r²SCAN+rVV10 run on bismuth aluminum telluride (Bi3AlTe6) [Cmc21] finished: average Bi Bader charge = 0.85 e, average Al Bader charge = 1.97 e, average Te Bader charge = -0.75 e
r²SCAN run on intermetallic Ta7Mo [C2/m] finished: average Ta Bader charge = 0.09 e, average Mo Bader charge = -0.65 e
r²SCAN run on zirconium vanadium zinc carbide (Zr2V4Zn3C3) [C2/c] finished: average Zr Bader charge = 1.63 e, average V Bader charge = 1.15 e, average Zn Bader charge = -0.74 e, average C Bader charge = -1.89 e
r²SCAN run on NiPt2Sn4 [R-3m] finished: average Ni Bader charge = -0.21 e, average Pt Bader charge = -1.21 e, average Sn Bader charge = 0.66 e